HSE06 run on Ba3 P2 Se8 (space group P2₁/c) finished: calculated band gap = 2.04 eV
PBEsol run on Co3 Hf2 Mn1 (space group R-3m), -1.5% biaxial strain parallel to (0001) finished: calculated band gap = 0.00 eV
HSE06 run on Au1 Ga1 Hf4 N2(11-20) surface (space group P-6m2), 4.8 Å thick finished: calculated band gap = 0.00 eV
HSE06 run on Mo2 Nb1 Re1 Se8 (space group Pmm2), +3% biaxial strain in (010), no Poisson relaxation finished: calculated band gap = 0.00 eV
PBEsol run on As4 Bi4 Ga1 In7 (space group Pm), -0.5% strain applied along the [010] axis finished: calculated band gap = 0.00 eV
HSE06 run on C₁₈H₂₀Cu₂I₂N₂O₄S₂ (space group P-1) finished: calculated band gap = 1.25 eV
r2SCAN run on VCr4Ga (space group C2/m) finished: calculated band gap = 0.00 eV
DSH run on Al1 In1 S3 (space group Cc) finished: calculated band gap = 4.09 eV
PBEsol run on GeCO4 (space group I-4) finished: calculated band gap = 4.42 eV
LDA run on Au1 Ge1 In1 S2 Se2 (space group C2), 1:1 superlattice finished: calculated band gap = 0.56 eV
HSE06 run on Bi2 Sn2 Te5 (space group P-3m1) finished: calculated band gap = 0.00 eV
HSE06 run on Bi3 In2 La1 (space group Cmmm) finished: calculated band gap = 0.00 eV